Simulation summary

* ordered YP0.75Sb0.25 [Cmmm], in the unit cell of Y4As3Sb: r2SCAN mean distance to the nearest neighbour 2.920 Å, mean distance from the P site to its 6 nearest neighbours 2.935 Å
* Pb3ZnS2Se2 [R3m], in the unit cell of Pb3CdS2Se2: HSE06 mean distance to the nearest neighbour 2.803 Å, mean distance from the Zn site to its 6 nearest neighbours 2.802 Å